tetragonal HfSiS (001)/tetragonal MoO2 (001) stack
functional: r2SCAN+rVV10
ideal work of separation (W_sep): 1.71 J/m^2
minimum distance across the interface d_min: 2.34 Å
work function of the film minus that of the substrate: 0.421 eV

Pm-3m LaSn3(100) on Cmc21 Ag2GeS3(100)
functional: r2SCAN+rVV10
remark: this method failed a lab check: work of separation
ideal work of separation (W_sep): 1.07 J/m^2

SrMoO3 (110) with a Sb (0001) overlayer
functional: r2SCAN+rVV10
separation work: 0.57 J/m^2
metal–substrate work of adhesion W_a (not exceeding 2σ_metal): 0.57 J/m^2
Young–Dupré contact angle: 25 degrees
interface distance d_int: 2.46 Å

orthorhombic BaTiO3 (100)/cubic CsPbCl3 (100) stack
functional: r2SCAN+rVV10
ideal work of separation (W_sep): 1.12 J/m^2
minimum distance across the interface d_min: 2.56 Å
interface dipole (ID): -0.11 eV

cubic AlSb (110)/tetragonal NiF2 (110) stack
functional: r2SCAN+rVV10
ideal work of separation (W_sep): 0.60 J/m^2
minimum distance across the interface d_min: 1.83 Å
interface dipole (ID): -0.51 eV

cubic Rb2TeCl6 (110)/cubic InP (110) stack
functional: r2SCAN+rVV10
ideal work of separation (W_sep): 0.581 J/m^2
minimum distance across the interface d_min: 2.46 Å
interface dipole (ID): -0.523 eV

cubic LuN (100)/tetragonal ZrO2 (001) stack
functional: r2SCAN+rVV10
ideal work of separation (W_sep): 1.77 J/m^2
minimum distance across the interface d_min: 2.14 Å
interface dipole (ID): -1.76 eV

hexagonal Zr2InN (0001)/tetragonal Ba2PbO4 (001) stack
functional: r2SCAN+rVV10
remark: this method failed a lab check: work of separation
ideal work of separation (W_sep): 4.85 J/m^2